Calculated properties

Within r²SCAN, Cu3Ag (P4/nmm, #129) is found to have a phonon energy at which the cumulative resistivity at 77 K reaches 50% of its total of 12 meV.
PrPt3B (P4mm, #99) was studied in r²SCAN, where its phonon energy at which the cumulative resistivity at 77 K reaches 50% of its total equals 11 meV.
Within PBEsol + spin-orbit coupling, Sc4PdPt2Zn (R-3m, #166) is found to have a phonon energy at which the cumulative resistivity at 77 K reaches 50% of its total of 6.2 meV.
LaRu2P2 (I4/mmm) was studied in r²SCAN, where its phonon energy at which the cumulative resistivity at 77 K reaches 50% of its total equals 8.7 meV.